{"formula": "Ba3RuFe2O9", "sg": "P-3m1", "xc": "PBEsol+U", "magnetic moment per formula unit [μB]": 11.86}
{"formula": "MgZn3O4", "sg": "Pm-3m", "xc": "HSE", "magnetic moment per formula unit [μB]": 0.00}
{"formula": "SiBI7", "sg": "R3", "xc": "r²SCAN", "magnetic moment per formula unit [μB]": 0.00}
{"formula": "Y3Ge5Br", "sg": "Pmmn", "xc": "GGA-PBEsol", "magnetic moment per formula unit [μB]": 0.00}
{"formula": "YCd4", "sg": "I4/m", "xc": "r2SCAN+rVV10", "magnetic moment per formula unit [μB]": 0.00}
{"formula": "In3Al2P5", "sg": "Imm2", "xc": "HSE", "magnetic moment per formula unit [μB]": 0.00}
{"formula": "MgF2", "sg": "Pbcn", "xc": "r²SCAN", "magnetic moment per formula unit [μB]": 0.00}
{"formula": "LuThMn2C2", "sg": "P4222", "xc": "GGA-PBE", "magnetic moment per formula unit [μB]": 0.00}
{"formula": "CsBF4", "sg": "P63mc", "xc": "HSE", "magnetic moment per formula unit [μB]": 0.00}
{"formula": "Rb2InGe4As7", "sg": "Cm", "xc": "r2SCAN+rVV10", "magnetic moment per formula unit [μB]": 0.00}
{"formula": "Ti3MoGa4", "sg": "I4/mmm", "xc": "GGA-PBEsol", "magnetic moment per formula unit [μB]": 0.00}
{"formula": "Na3Fe2S4", "sg": "Cm", "xc": "r2SCAN+rVV10", "magnetic moment per formula unit [μB]": 0.00}
{"formula": "Rb2Te5", "sg": "P212121", "xc": "r2SCAN+rVV10", "magnetic moment per formula unit [μB]": 0.00}
{"formula": "NiPS4", "sg": "C2/m", "xc": "rVV10", "magnetic moment per formula unit [μB]": 0.90}
{"formula": "TiZrVTe6", "sg": "Cm", "xc": "rVV10", "remark": "another spin order may be lower", "magnetic moment per formula unit [μB]": 1.65}
{"formula": "NaYCu2O4", "sg": "I4/mmm", "xc": "r2SCAN+U", "magnetic moment per formula unit [μB]": 0.00}
{"formula": "Sc4CoRu", "sg": "P4/mmm", "xc": "r²SCAN", "magnetic moment per formula unit [μB]": 1.01}
{"formula": "Sr3FeRuO8", "sg": "R3m", "xc": "r²SCAN", "remark": "doubtful; another spin order may be lower", "magnetic moment per formula unit [μB]": 2.00}
{"formula": "AgBS2", "sg": "I-42d", "xc": "HSEsol", "magnetic moment per formula unit [μB]": 0.00}
{"formula": "Hg4BeS5", "sg": "I-4", "xc": "r2SCAN+rVV10", "magnetic moment per formula unit [μB]": 0.00}
{"formula": "ZnTi5N6", "sg": "C2/m", "xc": "r²SCAN", "magnetic moment per formula unit [μB]": 0.00}
{"formula": "Cs2ScW3O12", "sg": "R-3m", "xc": "r²SCAN", "magnetic moment per formula unit [μB]": 1.00}
{"formula": "ReTe2", "sg": "Pa-3", "xc": "GGA-PBE", "magnetic moment per formula unit [μB]": 0.74}
{"formula": "Ni2TeS2", "sg": "Pmma", "xc": "r2SCAN+rVV10", "magnetic moment per formula unit [μB]": 0.18}
{"formula": "Mn5Ga", "sg": "Cmmm", "xc": "r²SCAN", "magnetic moment per formula unit [μB]": 0.00}
{"formula": "WVF6Cl2", "sg": "Fm-3m", "xc": "GGA-PBE", "remark": "another spin order may be lower", "magnetic moment per formula unit [μB]": 2.98}
{"formula": "zincblende CuCl", "sg": "F-43m", "xc": "r2SCAN+rVV10", "magnetic moment per formula unit [μB]": 0.00}
{"formula": "Ga10Se13", "sg": "R3", "xc": "r2SCAN+rVV10", "magnetic moment per formula unit [μB]": 0.00}
{"formula": "PtZn", "sg": "Pm-3m", "xc": "GGA-PBE", "magnetic moment per formula unit [μB]": 0.00}
{"formula": "Li2CoMn3O8", "sg": "R-3m", "xc": "GGA-PBE", "magnetic moment per formula unit [μB]": 8.00}
{"formula": "Ta2C", "sg": "Pbcn", "xc": "r²SCAN", "magnetic moment per formula unit [μB]": 0.00}
{"formula": "CoCu2Al", "sg": "C2/m", "xc": "GGA-PBEsol", "remark": "another spin order may be lower", "magnetic moment per formula unit [μB]": 0.53}